| Crystal | Space group | System | Method | Result |
|---|---|---|---|---|
| C-type La2O3 | - | holes | HSE06 + SOC | maximum power factor per unit relaxation time (PF/τ) at 300 K 3.8 ×10¹⁰ W/(m K² s); maximum power factor per unit relaxation time (PF/τ) at 600 K 5.8 ×10¹⁰ W/(m K² s) |
| Mo3W | No. 8 | - | DFT-r2SCAN | average Bader volume per W atom 16.7 Å³; average Bader volume per Mo atom 15.4 Å³ |